Calculated properties

1. SrScBi (I4/mmm): r2SCAN+rVV10 formation energy from the elements -0.83 eV per atom
2. Tl2CdSe4 (I-4): r2SCAN + SOC energy separation between the VBM and the split-off band 0.35 eV, energy separation of the spin-split valence bands 0.00 meV, VB spin-splitting coefficient α 0.36 eV Å, conduction-band spin splitting Δ_c 0.00 meV, conduction-band spin-splitting constant α 0.37 eV Å
3. tetragonal CdRhSr₂N (P4/mmm), +1% axial strain in the [001] direction: MN15-L calculated band gap 0.00 eV
4. orthorhombic Zn₂AsN₃ (Cmc2₁): DFT (r2SCAN) net spin moment 0.00 μB/atom
5. monoclinic Pt₂Ir₂Co₃ (C2/m): DFT (r2SCAN) single-crystal elastic constant C11 399 GPa, single-crystal elastic constant C12 202 GPa, single-crystal elastic constant C13 145 GPa, single-crystal elastic constant C22 317 GPa, single-crystal elastic constant C23 215 GPa, single-crystal elastic constant C33 423 GPa
6. monoclinic IrK₃F₇ (Cm): DFT (r2SCAN) mean atoms-in-molecules (AIM) charge on K 0.90 e, mean atoms-in-molecules (AIM) charge on Ir 2.14 e, mean atoms-in-molecules (AIM) charge on F -0.69 e
7. tetragonal SnPtRhSc (I4̄m2): BEEF-vdW formation energy from the elements -0.86 eV per atom
8. hexagonal MoSe₂(0001) covered by tetragonal GeO₂(100): r2SCAN+rVV10 with HSE06 band edges valence band discontinuity ΔE_v (positive if higher in GeO₂) -3.78 eV, conduction band discontinuity ΔE_c (positive if higher in GeO₂) -1.43 eV